When dysprosium ruthenium silicide (DyRu2Si2) (I4/mmm, tetragonal) is calculated with DFT (PBE), the mass density is 8.36 g/cm3, the E_hull (compound itself excluded from the hull) is -152 meV/atom and the total density of states (TDOS) at E_F is 0.48 per eV per atom.

When cesium calcium aluminum silicide (CsCaAl6Si2) (P4/mmm, tetragonal) is calculated with DFT (PBE), the mass density is 2.69 g/cm3, the E_hull (compound itself excluded from the hull) is 45 meV/atom, the cohesive energy of the solid is 3.34 eV per atom and the total density of states (TDOS) at E_F is 0.20 per eV per atom.

When LiMg2GaS4 (I-42m) is calculated with DFT (r2SCAN), the mass density is 2.45 g/cm3, the E_hull (compound itself excluded from the hull) is 21 meV/atom and the cohesive energy of the solid is 3.87 eV per atom.

When PtTe2 (P-3m1) is calculated with r2SCAN+D4, the mass density is 9.91 g/cm3, the E_hull (compound itself excluded from the hull) is -81 meV/atom and the total density of states (TDOS) at E_F is 0.40 per eV per atom. Measurements on it find a density of 9.8 g/cm³ (CdI2 type, single crystal, slightly Pt-deficient, trace S, hydrostatic weighing).

We ran DFT (r2SCAN) on zirconium tungsten nitride (Zr3WN4) (Pm-3m, cubic) and found that its mass density is 9.252 g/cm3, its mean NN distance is 2.259 Å, its a-axis lattice constant is 4.517 Å and its average distance from the W site to its 6 nearest neighbors is 2.259 Å.

We ran DFT (PBE) on Sr3BrClF4 (Cmmm, orthorhombic) and found that its mass density is 4.20 g/cm3, its E_hull (compound itself excluded from the hull) is 7 meV/atom and its cohesive energy of the solid is 4.78 eV per atom.

When IrIBr2 (C2/m, monoclinic) is calculated with r2SCAN+rVV10, the mass density is 7.02 g/cm3, the E_hull (compound itself excluded from the hull) is 2 meV/atom and the cohesive energy of the solid is 3.33 eV per atom.

When strontium osmium oxide (Sr3OsO6) (P21/c, monoclinic) is calculated with DFT (r2SCAN), the mass density is 6.22 g/cm3, the E_hull (compound itself excluded from the hull) is 17 meV/atom and the cohesive energy of the solid is 5.49 eV per atom.

When francium iron tin oxide (FrFeSn2O6) (P-1, triclinic) is calculated with DFT (r2SCAN), the mass density is 5.44 g/cm3 and the E_hull (compound itself excluded from the hull) is 67 meV/atom.

We ran DFT (PBEsol) on barium calcium thallium antimonide (Ba4CaTl2Sb) (I4/mcm, tetragonal) and found that its mass density is 6.14 g/cm3 and its total density of states (TDOS) at E_F is 0.75 per eV per atom.

We ran DFT (r2SCAN) on Ba2Pt2Cu intermetallic (Cmce, orthorhombic) and found that its mass density is 9.71 g/cm3, its cohesive energy of the solid is 4.51 eV per atom and its total density of states (TDOS) at E_F is 0.528 per eV per atom.

We ran DFT (PBE) on L12 Pt3Ti (Pm-3m, cubic) and found that its mass density is 17.09 g/cm3, its E_hull (compound itself excluded from the hull) is 2 meV/atom, its cohesive energy of the solid is 6.33 eV per atom and its total density of states (TDOS) at E_F is 0.28 per eV per atom.